Calculated properties

We ran r²SCAN+rVV10 on Tl5YBr8 (space group P1) and found that its distance to the convex hull is 36 meV/atom, its cohesive energy E_c is 3.28 eV per atom, its crystal density is 6.43 g/cm3 and its formation energy with SOC is -1.216 eV per atom.
We ran r²SCAN+rVV10 on KAgAl2Cl8 (space group R-3) and found that its distance to the convex hull is 4 meV/atom, its cohesive energy E_c is 3.61 eV per atom and its crystal density is 2.64 g/cm3.